Simulation summary

crystal, symmetry, system, functional, result
Hf2In3Mg6Zr, #12, pressurized to 4 GPa, MACE-MPA-0 (machine-learned potential), lowest optical-branch frequency at the BZ center (negative for an imaginary mode) 72.75 cm⁻¹
Ba2GaSn2, #12, -, r²SCAN, elastic tensor component C44 26.1 GPa; elastic tensor component C55 19.9 GPa; elastic tensor component C66 15.9 GPa; elastic tensor component C15 -1.2 GPa; elastic tensor component C25 3.0 GPa; elastic tensor component C35 -1.7 GPa